DFT results

When Ca3GeO (Pnma) is calculated with r2SCAN, the m_e*[010] is 0.17 m_e, the electron effective mass along a is 0.18 m_e and the electron effective mass along c is 0.19 m_e.

We ran r2SCAN+rVV10 on C13H9NO2 (P21, monoclinic) and found that its m_e*[010] is 3.8 m_e, its m_e* at 3° from the (100) plane normal is 14 m_e and its effective mass m_n* for electrons 3° away from the c axis is 45 m_e.

We ran r2SCAN on RbInCr2O8 (C2/m, monoclinic) and found that its m_e*[010] is 1.9 m_e, its electron effective mass along a is 2.7 m_e and its out-of-plane (⊥ ab) electron effective mass m* is 42 m_e.

When Ca2IrH5 (I4mm, tetragonal) is calculated with r2SCAN, the ab-plane effective electron mass is 0.71 m_e and the electron effective mass along c is 0.55 m_e.

When YCuSnSe2S (Cmcm, orthorhombic) is calculated with r2SCAN, the m_e*[010] is 0.46 m_e, the electron effective mass along a is 0.47 m_e and the electron effective mass along c is 2.3 m_e.

We ran r2SCAN on RbInH2 (Pnma) and found that its m_e*[010] is 0.090 m_e, its electron effective mass along c is 2.9 m_e and its electron effective mass along a is 4.0 m_e.

We ran r2SCAN+rVV10 on PdPTe (Pbcn, orthorhombic) and found that its electron effective mass along c is 0.43 m_e, its m_e*[010] is 0.79 m_e and its electron effective mass along a is 1.6 m_e.

We ran r2SCAN on Tl2InPaF8 (I-4m2) and found that its ab-plane effective electron mass is 38 m_e and its electron effective mass along c is 49 m_e.